Calculated properties

When Sn₂ZrSe₆ [R-3] is calculated with LDA, the unit cell volume (hexagonal axes, 27 atoms) is 665.6 Å³ and the volume per atom is 24.65 Å³.
When Ta₂NbMoP₄ [P3m1] is calculated with LDA, the volume of the unit cell is 120.1 Å³ and the number of atoms in the cell is 8.
When KSr2YBr8 [P2/m] is calculated with r2SCAN+rVV10, the cell volume is 435.4 Å³, the number of formula units Z is 1 and the volume per atom is 36.28 Å³.
When SrMgGe4 [P6/mmm] is calculated with PBEsol, the cell volume is 129.0 Å³ and the number of formula units Z is 1.
We ran PBE on NiFe [Pm-3m] and found that its cell volume (Z = 1) is 23.37 Å³ and its volume per atom is 11.69 Å³.
When In₃O₄Cl [P4/mmm] is calculated with MACE-MPA-0 (machine-learned potential), the volume of the unit cell (8 atoms) is 123.7 Å³.
When NaMoSe2 [P-1] is calculated with r2SCAN, the conventional cell volume (16 atoms) is 321.0 Å³.
When LiLuSiSe4 [Pmn21] is calculated with r2SCAN+rVV10, the unit cell volume is 343.3 Å³ and the number of atoms in the cell is 14.